First-principles data

Calculations on S on P's site in BeP2 in C2/c (site 8f at 0.17 0.06 0.92) with r2SCAN with HSE06 band edges yield a transition level above valence band (+1/0) of 0.95 eV and a transition level below conduction band (+1/0) of 0.60 eV.
With PET-OMAD-S (machine-learned potential), we obtain for PbSnCs4Sb4 in I222 a highest zone-centre vibration of the computed cell of 172.4 cm⁻¹ and an energy of mixing from Cs2SnSb2 and Cs2PbSb2 in the Ibam structure of 1.223 meV/atom.
With DFT-r2SCAN, we obtain for Ti6C in P-31m a formation energy of -0.28 eV per atom.
With DFT-r2SCAN, we obtain for Mn7Cr2Zr3 in R-3m (remark: metallic, and in good metals electrons carry most of the heat) a bulk over shear modulus of 1.13, a longitudinal sound speed of 5.23 km/s, a transverse sound speed of 3.34 km/s, a mean sound speed of 3.67 km/s, a Debye temperature of 432 K and a minimum lattice thermal conductivity of 1.0 W/(m K).
With r2SCAN+rVV10, we obtain for SiSe in Fm-3m a formation energy of 0.12 eV per atom.
With DFT-r2SCAN, we obtain for AuMo3N in Pm-3m an interband ε2 (3 eV) of 17 and an interband ε2 (5 eV) of 8.7.
With r2SCAN+U, we obtain for PaMn2Pb3O9 in P-3m1 a states at Fermi level with spin-orbit coupling of 0.07 per eV per atom.
With DFT-r2SCAN, we obtain for Ni7Fe (100) in Fm-3m (terminated by FeNi3 over 4 Ni) a work function of 4.84 eV.
Calculations on NbSeS in P-3m1 with r2SCAN+rVV10 yield a net magnetic moment of 0.28 μB per atom.
With PET-OMat-S (machine-learned potential), we obtain for Cu2PtNi5Co4 in I4/mmm a transverse speed of sound in a polycrystal of 2.931 km/s and an elastic Debye temperature of 432.5 K.
With DFT (LDA), we obtain for SnPbCu2La2 in P-6m2 (+1.6% biaxial strain in (0001), no Poisson relaxation) a density of states within about 0.2 eV of the Fermi level of 0.306 states/eV per atom, an energy relative to the unstrained cell of 7.700 meV/atom and a mean in-plane stress, positive in tension of 3.154 GPa.
With DFT-r2SCAN, we obtain for ZnCoLa3 in P2_1/m (remark: the magnetic order is undecided) a largest atomic moment of 0.19 μB, a magnetisation of 0.06 T, a size of the spin polarisation at Fermi level of 2 % and a lead of parallel spins over the best other order of 1 meV per magnetic atom.
Calculations on Ga2ZnLi4 in Cmcm with DFT-r2SCAN yield a calculated band gap of 0.00 eV.
Calculations on Mg2Cd2Se3S in P1 with RS-DDH yield a calculated band gap of 2.46 eV.
With DFT-PBEsol, we obtain for AlFeMn2 in P4/mmm (same cell size and shape as Mn2FeGa) a mean distance to the nearest neighbour of 2.484 Å and a mean distance from the Al site to its 12 nearest neighbours of 2.556 Å.
With r2SCAN+rVV10 shifted to the HSE06 gap, we obtain for Rb3BiNp2Te6 in C2/m a calculated onset above band gap of 0.06 eV, an onset of direct absorption at 10 per μm of 2.42 eV, a direct absorption at 589 nm of 0.00 per μm and an efficiency of an ideal solar cell 0.5 μm thick by direct absorption of 14.7 %.
With DFT-r2SCAN, we obtain for RuMn2CoN4 in P1 a nearest neighbours (Mn–N) of 1.87 Å, a nearest neighbours (Co–N) of 1.88 Å and a nearest neighbours (Ru–N) of 1.92 Å.
Calculations on LiTl4Pa3Se8 in R-3m with r2SCAN+rVV10 yield a states at Fermi level with spin-orbit coupling of 0.37 per eV per atom.
With r2SCAN shifted to the HSE06 gap, we obtain for Rb2NaPbF6 in I4/m a refractive index at long wavelengths of 1.67, an electronic permittivity of 2.79, a refractive index at 589 nm of 1.41, a birefringence at long wavelengths of 0.087, a birefringence at 589 nm of 0.148 and an onset of direct absorption at 1 per μm of 1.54 eV.
With DFT-r2SCAN, we obtain for Ni4NbGe2 in P4_2/mnm a formation energy of -0.28 eV per atom.
Calculations on C5H9ClI5N5O in P-1 with r2SCAN+rVV10 yield an energy above hull of 101 meV/atom, a cohesive energy of 3.95 eV/atom, a density of 3.23 g/cm³ and a formation energy with spin-orbit coupling of -0.293 eV/atom.
Calculations on PaLuSr2O6 in P2_1/c with DFT-r2SCAN yield a net magnetic moment of 0.00 μB per atom.
With DFT-r2SCAN, we obtain for a Ni5Ga3/F-terminated diamond(110) Schottky contact an interface energy of -3.10 J/m².
With r2SCAN with HSE06 band edges, we obtain for an O vacancy (V_{O}) in TmRbO2 in R-3m (remark: further charges may be stable) a zero phonon line (hole capture at charge +1) of 2.65 eV, a relaxation energy (hole capture at charge +1) of 0.71 eV, a mean phonon energy (hole capture at charge +1) of 45 meV, a lower bound on the Huang Rhys factor (hole capture at charge +1) of 15.8, a classical barrier to nonradiative capture (hole capture at charge +1) of 1.33 eV and an emission peak if radiative (hole capture at charge +1) of 1.94 eV.